Computed values

| Crystal | Space group | Functional | Remark | Result |
|---|---|---|---|---|
| CsCl-type thallous chloride | - | PET-MAD-S 1.6 (machine-learned potential) | - | cell volume V 56.59 Å³; number of atoms in the cell 2; volume per atom 28.30 Å³ |
| tetragonal GeZr$_3$O$_8$ | P$\bar{4}$m2, no. 115 | DFT-PBEsol | - | volume of the conventional unit cell 130.6 Å³; number of formula units Z 1; volume per atom 10.88 Å³ |
| tetragonal Ru$_2$ZrSb | I4/mmm, no. 139 | DFT (r2SCAN) | - | volume of the conventional unit cell 134.6 Å³; number of formula units Z 2 |
| h-boron nitride | - | HSE06+D3 | - | unit cell volume (4 atoms) 35.32 Å³ |
| tetragonal Cd$_2$TeSe | P$\bar{4}$m2, no. 115 | DFT-PBE | - | unit cell volume 131.8 Å³; number of formula units Z 1 |
| LuNbCo2Sb2 | I-42d | DFT-PBE | - | unit cell volume 451.2 Å³; number of atoms in the cell 24 |
| orthorhombic Li$_9$BiSb$_2$ | Immm, no. 71 | hybrid DFT (HSE06) | - | unit cell volume 424.4 Å³; number of formula units Z 2 |
| TiW2 | Fmmm | MACE-MPA-0 (machine-learned potential) | - | cell volume V 193.2 Å³; number of atoms in the cell 12 |
| orthorhombic MgCoSiO$_4$ | Pnma, no. 62 | PBE+U | - | unit cell volume (28 atoms) 300.4 Å³ |
| monoclinic V$_2$W$_3$ | C2/m, no. 12 | DFT-PBEsol | - | unit cell volume 146.5 Å³; number of atoms in the cell 10; volume per atom 14.65 Å³ |
| monoclinic KBaScSi$_2$O$_7$ | P2$_1$/m, no. 11 | DFT (r2SCAN) | - | volume of the unit cell 333.1 Å³; number of formula units Z 2 |
| rhombohedral ordered Cd$_{0.5}$Hg$_{0.5}$S | R3m, no. 160 | DFT-PBE | - | unit cell volume (hexagonal axes, 12 atoms) 317.3 Å³ |
| LaCo2B2N | I4/mmm | DFT (r2SCAN) | - | cell volume 132.2 Å³; number of formula units Z 2 |
| NaV2Se4 | Pnnm | DFT (r2SCAN) | - | unit-cell volume (Z = 2) 308.0 Å³ |
| monoclinic In$_5$AlN$_6$ | Cm, no. 8 | DFT-PBEsol | - | conventional cell volume (Z = 2) 349.6 Å³; volume per atom 14.57 Å³ |
| monoclinic strontium metaphosphate | Cc, no. 9 | DFT (r2SCAN) | - | unit cell volume (Z = 4) 506.9 Å³ |
| rhombohedral Na$_2$LiWO$_3$F$_3$ | R3, no. 146 | PET-OMAD-S (machine-learned potential) | - | unit-cell volume (hexagonal axes, 30 atoms) 376.8 Å³; volume per atom 12.56 Å³ |
| rock-salt hafnium(IV) carbide | - | DFT-PBE | - | unit cell volume (8 atoms) 99.83 Å³ |
| beta-elemental tin | I4$_1$/amd, no. 141 | DFT-PBE | - | unit-cell volume 113.5 Å³; number of atoms in the cell 4 |
| AlTaO4 | I41md | hybrid DFT (HSE06) | - | cell volume (24 atoms) 246.7 Å³ |
| marcasite-type osmium diphosphide | - | rVV10 | - | unit cell volume (Z = 2) 92.64 Å³ |
| monoclinic TiNbSn$_2$ | P2/m, no. 10 | DFT (r2SCAN) | - | cell volume 881.8 Å³; number of formula units Z 11 |
| TaV3B4 | Cm | DFT-PBEsol | - | cell volume V (16 atoms) 152.0 Å³ |
| rhombohedral BaY$_7$Mo$_8$F$_{48}$ | R$\bar{3}$, no. 148 | r²SCAN+U | - | conventional cell volume (hexagonal axes, 192 atoms) 3306 Å³; volume per atom 17.22 Å³ |
| orthorhombic Co$_2$Ni$_5$Cu | Immm, no. 71 | DFT (r2SCAN) | - | unit-cell volume (Z = 2) 173.3 Å³ |
| ZrIr2Co | P4/mmm | DFT (LDA) | - | volume of the conventional unit cell (Z = 1) 56.30 Å³ |
| tetragonal BaCaCo$_2$O$_5$ | P4/mmm, no. 123 | DFT-PBEsol | doubtful | cell volume 104.4 Å³; number of formula units Z 1; volume per atom 11.59 Å³ |
| tetragonal TaCo$_2$Ru | P4/mmm, no. 123 | hybrid DFT (HSE06) | - | conventional cell volume (4 atoms) 50.14 Å³ |
| orthorhombic ditellurium chloride | Pnma, no. 62 | HSEsol | - | cell volume V 740.6 Å³; number of formula units Z 8 |
| LiCuAl2S4 | I-4 | DFT (r2SCAN) | - | cell volume V (Z = 2) 302.4 Å³; volume per atom 18.90 Å³ |
| orthorhombic Pt$_2$GeSi | Pmn2$_1$, no. 31 | DFT-PBEsol | - | cell volume V 124.2 Å³; number of formula units Z 2 |
| tetragonal LaYMg$_5$Cd | P4/mmm, no. 123 | DFT-PBEsol | - | unit-cell volume (8 atoms) 192.2 Å³ |